Computed values

crystal  space group  method  mean distance from the Be site to its 6 nearest neighbours [Å]
monoclinic BePb3Sn2Te6  C2/m  r2SCAN meta-GGA  2.904